Computed values

| crystal | symmetry | method | remark | result |
|---|---|---|---|---|
| Na3Ag3CuCl8 | C2/m | r²SCAN+U | - | hull distance 21 meV per atom; density 3.61 g/cm³ |
| Hg2CaRb3Br9 | P-3m1 | r²SCAN+rVV10 | - | hull distance 62 meV per atom; cohesive energy 2.75 eV atom⁻¹; density 4.57 g/cm³; formation enthalpy with spin-orbit coupling -1.444 eV atom⁻¹ |
| Rb2MoO8 | P21/c | r2SCAN | - | hull distance 277 meV per atom; cohesive energy 3.89 eV atom⁻¹; density 3.70 g/cm³ |
| SnH3F9 | Cc | r²SCAN+rVV10 | - | hull distance 36 meV per atom; cohesive energy 3.20 eV atom⁻¹; density 3.30 g/cm³; formation enthalpy with spin-orbit coupling -1.779 eV atom⁻¹ |
| C17H14O4 | P-1 | r²SCAN+rVV10 | - | hull distance 249 meV per atom; cohesive energy 5.18 eV atom⁻¹; density 1.53 g/cm³ |
| FeMnMg14O16 | P4/mmm | r²SCAN+U | - | hull distance 13 meV per atom; density 3.87 g/cm³ |
| ErCuTe2O6Cl | P21/c | r²SCAN+U | 4f levels left out | hull distance 0.0 meV per atom; density 5.71 g/cm³; total magnetization excluding 4f moments 0.00 μB per formula unit |
| PtSc3N | Cmcm | r2SCAN | - | hull distance 99 meV per atom; cohesive energy 5.91 eV atom⁻¹; density 6.91 g/cm³; formation enthalpy with spin-orbit coupling -1.396 eV atom⁻¹ |
| PaCaCs2Se4 | P2/m | r²SCAN+rVV10 | - | hull distance 0.0 meV per atom; cohesive energy 4.50 eV atom⁻¹; density 5.30 g/cm³; formation enthalpy with spin-orbit coupling -1.817 eV atom⁻¹ |
| SnSi2Te6 | C2/c | r²SCAN+rVV10 | - | hull distance 102 meV per atom; cohesive energy 3.16 eV atom⁻¹; density 5.37 g/cm³; formation enthalpy with spin-orbit coupling -0.026 eV atom⁻¹ |
| CuAg2F6 | P21/c | r2SCAN | - | hull distance 19 meV per atom; cohesive energy 3.14 eV atom⁻¹; density 5.35 g/cm³ |
| BiTlRa | P3m1 | r²SCAN+rVV10 | - | hull distance 0.0 meV per atom; cohesive energy 2.88 eV atom⁻¹; density 8.89 g/cm³; formation enthalpy with spin-orbit coupling -0.696 eV atom⁻¹ |
| Al3H7S | P3m1 | r²SCAN+rVV10 | - | hull distance 73 meV per atom; cohesive energy 2.97 eV atom⁻¹; density 1.37 g/cm³ |
| GaSe2 | P-1 | r²SCAN+rVV10 | - | hull distance 105 meV per atom; cohesive energy 3.29 eV atom⁻¹; density 4.73 g/cm³ |
| Ra2RbAtO6 | R-3 | r2SCAN | - | hull distance 0.0 meV per atom; density 7.40 g/cm³; formation enthalpy with spin-orbit coupling -1.621 eV atom⁻¹ |
| Rb3FrAt4 | Cmmm | r²SCAN+rVV10 | - | hull distance 22 meV per atom; density 4.98 g/cm³; formation enthalpy with spin-orbit coupling -1.396 eV atom⁻¹ |
| Li3ScB2O6 | P21/c | r2SCAN | - | hull distance 0.0 meV per atom; cohesive energy 5.98 eV atom⁻¹; density 2.65 g/cm³ |
| SrCu2CdF8 | I-4 | r2SCAN | - | hull distance 82 meV per atom; cohesive energy 4.01 eV atom⁻¹; density 4.97 g/cm³ |
| Sr6GeO8 | Fm-3m | r2SCAN | - | hull distance 143 meV per atom; cohesive energy 5.22 eV atom⁻¹; density 4.80 g/cm³ |
| Rb2PaI6O18 | R-3 | r2SCAN | - | hull distance 29 meV per atom; cohesive energy 3.42 eV atom⁻¹; density 5.06 g/cm³; formation enthalpy with spin-orbit coupling -0.937 eV atom⁻¹ |
| Ag2Rb3HP4O14 | P-1 | r2SCAN | - | hull distance 2 meV per atom; cohesive energy 4.64 eV atom⁻¹; density 3.67 g/cm³ |
| Bi2Zn2Ba2O | P63/mmc | r²SCAN+rVV10 | - | hull distance 0.0 meV per atom; cohesive energy 3.49 eV atom⁻¹; density 7.29 g/cm³; formation enthalpy with spin-orbit coupling -1.221 eV atom⁻¹ |
| Ca2SiTe4 | Pnma | r²SCAN+rVV10 | - | hull distance 50 meV per atom; cohesive energy 3.84 eV atom⁻¹; density 4.18 g/cm³; formation enthalpy with spin-orbit coupling -1.078 eV atom⁻¹ |
| PdTl2Br3F | Amm2 | r²SCAN+rVV10 | - | hull distance 21 meV per atom; cohesive energy 3.04 eV atom⁻¹; density 6.53 g/cm³; formation enthalpy with spin-orbit coupling -0.916 eV atom⁻¹ |